Calculations on As10Te3 in R-3m, rhombohedral (external pressure of 1.5 GPa) with rev-vdW-DF2 yield a mean atomic volume of 23.3 Å³ per atom. Calculations on CaMgAg2 in R-3m, rhombohedral with r2SCAN yield a Bader volume averaged over Ca sites of 14.9 Å³, a Bader volume averaged over Mg sites of 9.0 Å³ and a Bader volume averaged over Ag sites of 33.8 Å³.